Computed values

At the perturbation theory (r2SCAN) level, CsSnSb (P63mc) (temperature: 600, bands: hse06, carriers: electrons, doping: 19) shows an electronic permittivity, as AMSET was given it of 9.9.
At the perturbation theory (r2SCAN) level, Sb2TeS2 (C2/m) shows an electronic permittivity, as AMSET was given it of 11.2.
According to perturbation theory (r2SCAN), AgPS (Pnma) has an electronic permittivity, as AMSET was given it of 9.1.
According to perturbation theory (r2SCAN), magnesium indate (MgIn2O4) (Imma) has an electronic permittivity, as AMSET was given it of 4.0.
According to perturbation theory (r2SCAN), K2PtO2 (Immm) has an electronic permittivity, as AMSET was given it of 3.9.
At the perturbation theory (r2SCAN) level, LT-TiPtGe shows an electronic permittivity, as AMSET was given it of 17.4.